Calculated properties

With r²SCAN, we obtain for Hf4SiN3 (space group P63/mmc, No. 194) a spectral width of the hyperbolic regime of 0.00 eV and an average interband contribution to Im(ε) in the 800–2500 nm range of 46.
With r²SCAN, we obtain for In5MgLa2 (space group I4/mmm, No. 139) a spectral width of the hyperbolic regime of 0.00 eV and an average interband contribution to Im(ε) in the 800–2500 nm range of 42.
With r²SCAN, we obtain for Sr4Mg3Al5 (space group P63/mmc) a spectral width of the hyperbolic regime of 0.00 eV and an average interband contribution to Im(ε) in the 800–2500 nm range of 44.
Calculations on PdSr2Ba (space group Cmcm, No. 63) with r2SCAN+rVV10 yield a spectral width of the hyperbolic regime of 0.00 eV and an average interband contribution to Im(ε) in the 800–2500 nm range of 30.
With r²SCAN, we obtain for Ca2Pd7InP3 (space group I-4m2) a spectral width of the hyperbolic regime of 0.04 eV and an average interband contribution to Im(ε) in the 800–2500 nm range of 34.
With r²SCAN, we obtain for AgPtPd (space group P3m1, No. 156) a spectral width of the hyperbolic regime of 0.00 eV and an average interband contribution to Im(ε) in the 800–2500 nm range of 41.
Calculations on Al3In8Ba3 (space group C2/m, No. 12) with r²SCAN yield a spectral width of the hyperbolic regime of 0.00 eV and an average interband contribution to Im(ε) in the 800–2500 nm range of 43.
Calculations on Y3NiZn (space group Fmmm) with r²SCAN yield a spectral width of the hyperbolic regime of 0.00 eV and an average interband contribution to Im(ε) in the 800–2500 nm range of 40.
Calculations on Ga4AuCu3Ca2 (space group P-4m2, No. 115) with r²SCAN yield a spectral width of the hyperbolic regime of 0.00 eV and an average interband contribution to Im(ε) in the 800–2500 nm range of 37.
Calculations on Ca3Ni6Sn5 (space group Immm) with r²SCAN yield a spectral width of the hyperbolic regime of 0.00 eV and an average interband contribution to Im(ε) in the 800–2500 nm range of 33.
Calculations on PdNb3 (space group Cmmm, No. 65) with r²SCAN yield a spectral width of the hyperbolic regime of 0.00 eV and an average interband contribution to Im(ε) in the 800–2500 nm range of 58.
Calculations on Al5GaZr2 (space group Pbam, No. 55) with r²SCAN yield a spectral width of the hyperbolic regime of 0.00 eV and an average interband contribution to Im(ε) in the 800–2500 nm range of 26.
Calculations on Bi3InCa2 (space group C2/c, No. 15) with r2SCAN+rVV10 yield a spectral width of the hyperbolic regime of 0.00 eV and an average interband contribution to Im(ε) in the 800–2500 nm range of 41.
With r²SCAN, we obtain for Pt2CoTi3 (space group P4/mmm, No. 123) a spectral width of the hyperbolic regime of 0.00 eV and an average interband contribution to Im(ε) in the 800–2500 nm range of 47.
With r²SCAN, we obtain for Pd4Sr3Si2 (space group C2/m, No. 12) a spectral width of the hyperbolic regime of 0.00 eV and an average interband contribution to Im(ε) in the 800–2500 nm range of 25.
Calculations on CuPt3Sr2Ge4 (space group P-4m2, No. 115) with r²SCAN yield a spectral width of the hyperbolic regime of 0.00 eV and an average interband contribution to Im(ε) in the 800–2500 nm range of 34.